Computed values

CuAs2F7 [Cm] by r²SCAN+rVV10 → cell volume V (Z = 2) 298.2 Å³
Cu2O [Pn-3m] by r²SCAN → cell volume V 76.56 Å³, number of formula units Z 2
Zn4SSe3 [P3m1] by PET-OMat-S (machine-learned potential) → cell volume V (8 atoms) 182.1 Å³, volume per atom 22.76 Å³
AuGaNI [R3m] by rev-vdW-DF2 → cell volume V (hexagonal axes) 254.2 Å³, number of atoms in the cell 12, volume per atom 21.18 Å³